| Crystal | Symmetry | Theory | Result |
|---|---|---|---|
| La2PdAl | P4/mmm | DFT-r2SCAN | 11 component of the elastic stiffness tensor in Voigt notation 88.7 GPa; 12 component of the elastic stiffness tensor in Voigt notation 38.8 GPa; 13 component of the elastic stiffness tensor in Voigt notation 54.0 GPa; 33 component of the elastic stiffness tensor in Voigt notation 74.0 GPa; 44 component of the elastic stiffness tensor in Voigt notation 19.5 GPa; 66 component of the elastic stiffness tensor in Voigt notation 34.2 GPa |
| rhombohedral Y2Fe17N3 | R-3m | DFT-r2SCAN | 11 component of the elastic stiffness tensor in Voigt notation 258 GPa; 12 component of the elastic stiffness tensor in Voigt notation 91.7 GPa; 13 component of the elastic stiffness tensor in Voigt notation 94.1 GPa; 33 component of the elastic stiffness tensor in Voigt notation 322 GPa; 44 component of the elastic stiffness tensor in Voigt notation 86.4 GPa; 14 component of the elastic stiffness tensor in Voigt notation -0.3 GPa |
| TiCoRhGe | F-43m | DFT-r2SCAN | 11 component of the elastic stiffness tensor in Voigt notation 250 GPa; 12 component of the elastic stiffness tensor in Voigt notation 176 GPa; 44 component of the elastic stiffness tensor in Voigt notation 109 GPa |
| AuSiF6 | P-1 | DFT-r2SCAN | 24 component of the elastic stiffness tensor in Voigt notation -5.2 GPa; 25 component of the elastic stiffness tensor in Voigt notation 6.9 GPa; 26 component of the elastic stiffness tensor in Voigt notation -0.4 GPa; 34 component of the elastic stiffness tensor in Voigt notation 13.3 GPa; 35 component of the elastic stiffness tensor in Voigt notation -3.1 GPa; 36 component of the elastic stiffness tensor in Voigt notation 0.4 GPa |
| Au4Si | C222_1 | DFT-r2SCAN | 44 component of the elastic stiffness tensor in Voigt notation 35.8 GPa; 55 component of the elastic stiffness tensor in Voigt notation 15.8 GPa; 66 component of the elastic stiffness tensor in Voigt notation 10.7 GPa |
| Cu3VSe2S2 | Cmm2 | DFT-r2SCAN | 44 component of the elastic stiffness tensor in Voigt notation 20.7 GPa; 55 component of the elastic stiffness tensor in Voigt notation 20.4 GPa; 66 component of the elastic stiffness tensor in Voigt notation 34.6 GPa |
| Sr4Sn4O11 | Pm | DFT-r2SCAN | 11 component of the elastic stiffness tensor in Voigt notation 251 GPa; 12 component of the elastic stiffness tensor in Voigt notation 86.3 GPa; 13 component of the elastic stiffness tensor in Voigt notation 91.9 GPa; 22 component of the elastic stiffness tensor in Voigt notation 202 GPa; 23 component of the elastic stiffness tensor in Voigt notation 69.2 GPa; 33 component of the elastic stiffness tensor in Voigt notation 243 GPa |
| BaV2O6 | P-31m | DFT-r2SCAN | 11 component of the elastic stiffness tensor in Voigt notation 226 GPa; 12 component of the elastic stiffness tensor in Voigt notation 134 GPa; 13 component of the elastic stiffness tensor in Voigt notation 47.3 GPa; 33 component of the elastic stiffness tensor in Voigt notation 99.9 GPa; 44 component of the elastic stiffness tensor in Voigt notation 26.9 GPa; 15 component of the elastic stiffness tensor in Voigt notation 25.2 GPa |
| ZrPO4 | Cm | DFT-r2SCAN | 46 component of the elastic stiffness tensor in Voigt notation -12.7 GPa |
| SrNb5Se8 | C2/m | DFT-r2SCAN | 44 component of the elastic stiffness tensor in Voigt notation 39.5 GPa; 55 component of the elastic stiffness tensor in Voigt notation 49.5 GPa; 66 component of the elastic stiffness tensor in Voigt notation 45.8 GPa; 15 component of the elastic stiffness tensor in Voigt notation 4.9 GPa; 25 component of the elastic stiffness tensor in Voigt notation 6.2 GPa; 35 component of the elastic stiffness tensor in Voigt notation 17.2 GPa |
| C10H10F2O4S2 | P-1 | r²SCAN+rVV10 | 24 component of the elastic stiffness tensor in Voigt notation -0.6 GPa; 25 component of the elastic stiffness tensor in Voigt notation -0.2 GPa; 26 component of the elastic stiffness tensor in Voigt notation 0.1 GPa; 34 component of the elastic stiffness tensor in Voigt notation -0.8 GPa; 35 component of the elastic stiffness tensor in Voigt notation 0.1 GPa; 36 component of the elastic stiffness tensor in Voigt notation -0.5 GPa |
| SrAu4Sn6 | I-42m | DFT-r2SCAN | 11 component of the elastic stiffness tensor in Voigt notation 84.3 GPa; 12 component of the elastic stiffness tensor in Voigt notation 62.9 GPa; 13 component of the elastic stiffness tensor in Voigt notation 50.4 GPa; 33 component of the elastic stiffness tensor in Voigt notation 108 GPa; 44 component of the elastic stiffness tensor in Voigt notation 15.3 GPa; 66 component of the elastic stiffness tensor in Voigt notation 23.2 GPa |